In3Ga2AlP6 [P3m1] by DFT-PBEsol → volume of the unit cell 273.0 Å³, number of formula units Z 1
HoCoGa4 [Cmcm] by DFT-PBE → volume of the unit cell (Z = 4) 410.2 Å³
Y3InN [Pm-3m] by DFT-r2SCAN → volume of the unit cell 111.2 Å³, number of atoms in the cell 5
ScPtCuSn [F-43m] by DFT-r2SCAN → volume of the unit cell (Z = 4) 271.6 Å³, volume per atom 16.98 Å³
Mg2TiO4 [Pnma] by DFT-HSE06 → volume of the unit cell 313.0 Å³, number of formula units Z 4
Sr4ZnCdBi4 [Cm] by DFT-HSE06 → volume of the unit cell 700.0 Å³, number of atoms in the cell 20
MgGeTeO6 [P-31c] by r2SCAN+rVV10 → volume of the unit cell (18 atoms) 192.4 Å³
HfTaMn2Ir2Al2 [P-4m2] by DFT-r2SCAN → volume of the unit cell (Z = 1) 122.3 Å³
Sc6Al2CO [Fm-3m] by SCAN → volume of the unit cell (40 atoms) 697.6 Å³, volume per atom 17.44 Å³
Sc2S2Te [Immm] by DFT-r2SCAN → volume of the unit cell 252.5 Å³, number of atoms in the cell 10
Mg2NiIr [Fm-3m] by DFT (LDA) → volume of the unit cell 218.7 Å³, number of atoms in the cell 16
melilite-type Ba2FeGe2O7 by PBE+U → volume of the unit cell (24 atoms) 410.4 Å³, volume per atom 17.10 Å³
CaOsN2 [R-3m] by r2SCAN+rVV10 → volume of the unit cell (hexagonal axes, 12 atoms) 137.4 Å³
Ti4Pt [R-3m] by r2SCAN+SOC → volume of the unit cell (hexagonal axes) 240.5 Å³, number of atoms in the cell 15
Cs2Pt3Se4 [Fmmm] by DFT-r2SCAN → volume of the unit cell (Z = 4) 1078 Å³, volume per atom 29.94 Å³
Li3Na [Fm-3m] by DFT-PBEsol → volume of the unit cell (16 atoms) 387.2 Å³, volume per atom 24.20 Å³